Calculated properties

Calculations on a C–As defect pair (C_As–As_Ga) in cubic GaAs with DFT-HSE06 (remark: shallow levels aren't counted) yield a highest stable charge of 1 e and a lowest stable charge of -1 e.
With DFT-r2SCAN, we obtain for CuGa2Al6 [Immm] a volume of 17.6 Å³ per atom.
Calculations on F at the S position in TiBa2S4 [Pnma] (4c site at fractional coordinates (0.19, 0.25, 0.4), growth optimized for forming this defect) with r2SCAN+rVV10 with HSE06 band edges (remark: further charges may be stable) yield a formation energy with Fermi level at valence band top (charge +1) of -0.98 eV, a formation energy with Fermi level at valence band top (charge 0) of 1.42 eV and a formation energy with Fermi level at valence band top (charge -1) of 5.30 eV.
Calculations on Sn2Pt2Ba [P4/nmm] with DFT-r2SCAN yield a field gradient Vzz (Ba) of 1.80 ×10²¹ V/m², a field gradient's asymmetry (Ba) of 0.00, a quadrupole coupling size (Ba) of 10.3 MHz and a highest NQR line (Ba) of 5.13 MHz.
With DFT-r2SCAN, we obtain for Cu6YO8 [Fm-3m] a mean Bader basin volume (Y) of 11.2 Å³, a mean Bader basin volume (Cu) of 14.1 Å³ and a mean Bader basin volume (O) of 11.9 Å³.
With DFT-HSE06, we obtain for Ba2Sr2O(O2)3 [P4/mmm] a net magnetic moment of 0.00 μB per atom.
Calculations on C6H6CdN4 [P-1] with r2SCAN+rVV10 yield an elastic constant (C45) of 0.5 GPa, an elastic constant (C46) of -2.0 GPa and an elastic constant (C56) of 2.9 GPa.
With DFT-r2SCAN, we obtain for BiZnP14 [Pnma] a states at the Fermi level per eV per atom of its element (Zn 3d) of 0.004, a states at the Fermi level per eV per atom of its element (Bi 6s) of 0.006, a states at the Fermi level per eV per atom of its element (Bi 6p) of 0.86 and a states at the Fermi level per eV per atom of its element (P 3p) of 0.13.
Calculations on AlMg2Sr [Cmcm] with DFT-r2SCAN yield an elastic constant (C44) of 17.0 GPa, an elastic constant (C55) of 42.1 GPa and an elastic constant (C66) of 25.1 GPa.
With SevenNet-0 (machine-learned potential), we obtain for HgZnNi2Pt8 [I4/mmm] a formation energy of -0.02 eV per atom.
With DFT-r2SCAN, we obtain for CuPd6Co [P4/mmm] a unscreened plasma energy of free electrons of 6.05 eV, a least unscreened plasma energy over polarisations of 5.65 eV, a lowest plasmon of 7.70 eV, a plasmonic quality −ε1/ε2 at 633 nm of 0.74, a sunlight absorbed by an opaque piece of 28 % and a daylight through a 10 nm film of 22 %.
With DFT-r2SCAN, we obtain for InCu2Sr [R-3m] a nearest neighbours (Cu–In) of 2.61 Å and a nearest neighbours (Sr–Cu) of 3.03 Å.
Calculations on Pa2CdCeO8 [I-4m2] with DFT-r2SCAN yield an energy above hull of 0.0 meV/atom, a cohesive energy of 6.81 eV/atom, a density of 8.93 g/cm³ and a formation energy with spin-orbit coupling of -3.447 eV/atom.
Calculations on P42/mnm TiO2(110) on I-42d AgInS2(101) with r2SCAN+rVV10 yield a work of separation of 0.724 J/m², a shortest distance across of 2.20 Å and an interface dipole of -0.611 eV.
Calculations on Cu(110) on top of BiAlO3(11-20) with r2SCAN+rVV10 yield a shortest distance across of 1.91 Å.
With DFT-r2SCAN, we obtain for a (114)-oriented surface of D022 Pt3Ta a surface energy of 2.35 J/m².